orthorhombic CaGa (space group Cmcm) was studied in r2SCAN, where its superconducting Tc for a Coulomb pseudopotential of 0.10 equals 1.5 K and its superconducting Tc for a Coulomb pseudopotential of 0.16 equals 0.61 K.
trigonal LiCrSnCl6 (space group P-31c) was studied in r²SCAN+U, where its occupied Cl 3p band center relative to the valence band maximum equals -2.73 eV.